Task: estimate the optB88-vdW result for monoclinic KSi2P3 in C2/c, No. 15.
Answer: unit cell volume 2178 Å³ and number of formula units Z 16

Q: What does PET-OMat-S (machine-learned potential) give for rhombohedral Sn2SeTe in R-3m, No. 166?
A: The unit cell volume (hexagonal axes) is 362.2 Å³ and the number of formula units Z is 3.